Simulation summary

Sb2 Te3 (space group #166) by PBE+D3(BJ) => unit cell volume (hexagonal axes, 15 atoms) 471.0 Å³
Ge1 Pt2 (space group #139) by r2SCAN meta-GGA => unit cell volume 99.63 Å³, number of formula units Z 2
Ag2 Ga1 La3 (space group #164) by r2SCAN meta-GGA => unit cell volume 330.8 Å³, number of formula units Z 2
N3 Na1 Ti2 (space group #139) by r2SCAN meta-GGA => unit cell volume 147.1 Å³, number of formula units Z 2, volume per atom 12.26 Å³
At4 Au2 Cd1 (space group #121) by r2SCAN+rVV10 => unit cell volume (Z = 2) 532.0 Å³
B1 Li1 Si2 (space group #137) by r2SCAN meta-GGA => cell volume 410.6 Å³, number of formula units Z 8
Ba7 Ca1 O16 (space group #139) by r2SCAN meta-GGA => cell volume 771.8 Å³, number of formula units Z 2
Ga1 H1 Sn1 Sr1 (space group #156) by DFT (PBEsol) => conventional cell volume 84.97 Å³, number of atoms in the cell 4
H1 Na1 Sn1 (space group #40) by DFT (PBEsol) => cell volume V 252.6 Å³, number of formula units Z 4
Be1 O4 Pb3 (space group #4) by HSE06 hybrid DFT => unit cell volume (16 atoms) 285.9 Å³
Bi1 O4 P1 (space group #11) by r2SCAN meta-GGA => cell volume (12 atoms) 163.0 Å³
In1 Li2 Mg1 (space group #225) by vdW-DF-cx => cell volume V 304.7 Å³, number of atoms in the cell 16, volume per atom 19.04 Å³
Mg2 Ra1 S2 Se1 (space group #71) by PET-MAD-S 1.6 (machine-learned potential) => unit-cell volume 303.0 Å³, number of formula units Z 2
cubic perovskite CsCdBr3 (space group Pm-3m) by DFT (PBEsol) => cell volume 164.7 Å³, number of atoms in the cell 5
SnSi7 (space group P-43m) by GFN1-xTB (tight binding) => unit cell volume (8 atoms) 183.7 Å³
Ag3 F4 (space group #166) by r2SCAN+rVV10 => unit cell volume (hexagonal axes, Z = 3) 300.9 Å³, volume per atom 14.33 Å³
Al3W3Mo2 (space group Cmm2) by MACE-MPA-0 (machine-learned potential) => unit-cell volume 249.4 Å³, number of formula units Z 2
CsNbN2 (space group Fd-3m) by DFT (PBEsol) => volume of the unit cell 688.8 Å³, number of atoms in the cell 32
K1 N2 Nb1 (space group #122) by r2SCAN meta-GGA => volume of the unit cell 292.8 Å³, number of formula units Z 4
Al3 Ga1 Sb4 (space group #6) by DFT (PBEsol) => cell volume 233.1 Å³, number of formula units Z 1, volume per atom 29.14 Å³
Al2 Ga2 In1 N5 (space group #8) by DFT (PBEsol) => volume of the conventional unit cell (20 atoms) 234.2 Å³
Mo1 S2 Se2 W1 (space group #187) by rev-vdW-DF2 => unit cell volume 115.4 Å³, number of atoms in the cell 6
SrPbHfTiO6 (space group I-4) by LDA+U => cell volume V 250.0 Å³, number of formula units Z 2, volume per atom 12.50 Å³
L21 TiFe2Sn by BEEF-vdW => unit cell volume (Z = 4) 221.2 Å³
Cs1 K1 Se1 (space group #131) by HSE06 hybrid DFT => conventional cell volume 270.1 Å³, number of atoms in the cell 6, volume per atom 45.02 Å³
C1 O5 Sm2 (space group #15) by r2SCAN meta-GGA => unit-cell volume 1245 Å³, number of formula units Z 12
Ca2Sc2O5 (space group C2/m) by r2SCAN meta-GGA => unit-cell volume (Z = 2) 233.9 Å³
Bi1 Sc1 Zn1 (space group #129) by r2SCAN meta-GGA => unit cell volume 141.7 Å³, number of formula units Z 2
Bi1 In2 P1 (space group #156) by DFT (PBEsol) => volume of the unit cell (4 atoms) 124.9 Å³
cubic Pb2ScNbO6 (space group #225) by DFT-LDA => cell volume (40 atoms) 513.0 Å³
Al1 As1 In2 P2 (space group #156) by DFT-LDA => unit-cell volume (6 atoms) 144.2 Å³
Au3 Pd3 Sn2 (space group #25) by DFT (PBEsol) => unit cell volume (8 atoms) 136.3 Å³, volume per atom 17.04 Å³